First-principles data

- Br2Se6 (#5): r2SCAN+rVV10 unit cell volume 485.6 Å³, number of atoms in the cell 16, volume per atom 30.35 Å³
- BSe (C2/m): r2SCAN+rVV10 unit cell volume 399.1 Å³, number of formula units Z 12, volume per atom 16.63 Å³
- Co2Fe3Ni2 (#160): SevenNet-l3i5 (machine-learned potential) unit cell volume (hexagonal axes, 21 atoms) 234.3 Å³, volume per atom 11.16 Å³
- Ni3Cu3Ge2Si (P-62m): DFT (r2SCAN) unit cell volume 106.5 Å³, number of formula units Z 1